First-principles data

Crystal	Space group	Functional	Cell volume V (Z = 4) [Å³]
Ta-Ru compound Ta2Ru	#69	MACE-MPA-0 (machine-learned potential)	199.1